Calculations on Ti3Si in Pm-3m with r²SCAN yield a bulk modulus of 137 GPa. When Mn3O4 (Pbcm) is measured, the bulk modulus is 166.6 GPa (high-pressure marokite type, powder, isothermal, zero-pressure value from 10-39 GPa data, derivative assumed 4, static compression). With r²SCAN, we obtain for Mn3O4 in Pbcm a bulk modulus of 162 GPa. Calculations on MoCr4Ir in F-43m with r²SCAN yield an average QTAIM charge of Mo of 0.36 e, an average QTAIM charge of Cr of 0.25 e and an average QTAIM charge of Ir of -1.36 e. With r2SCAN+rVV10, we obtain for Cs6TlPb5Br18 in P-1 a total magnetic moment per atom of 0.00 μB/atom.